Computed values

We ran HSE06 on Cu1 Ni6 Ti5 [Immm] and found that its volume of the unit cell (24 atoms) is 312.9 Å³ and its volume per atom is 13.04 Å³.
When Au1 K1 S1 [Cmcm] is calculated with SevenNet-0 (machine-learned potential) (remark: doubtful: it relaxed to a cell whose proportions differ from the given one's by over 8%), the volume of the unit cell is 360.9 Å³ and the number of atoms in the cell is 12.
We ran SevenNet-0 (machine-learned potential) on anatase-type ZrO₂ and found that its volume of the unit cell (Z = 4) is 179.0 Å³ and its volume per atom is 14.92 Å³.
When Cd2 Mg1 Se3 [P-3m1] is calculated with r²SCAN, the volume of the unit cell is 133.5 Å³ and the number of atoms in the cell is 6.
We ran optB86b-vdW on Ti6AgSb2 [P-62m] and found that its volume of the unit cell is 163.9 Å³, its number of formula units Z is 1 and its volume per atom is 18.21 Å³.
We ran HSE06 on cubic Laves phase NbCo₂ and found that its volume of the unit cell is 294.5 Å³, its number of formula units Z is 8 and its volume per atom is 12.27 Å³.
We ran r²SCAN on Sn₂Nb₂O₇ pyrochlore and found that its volume of the unit cell (Z = 8) is 1197 Å³.
When Al1 Fe4 Sc1 [F-43m] is calculated with r²SCAN, the volume of the unit cell is 329.8 Å³, the number of atoms in the cell is 24 and the volume per atom is 13.74 Å³.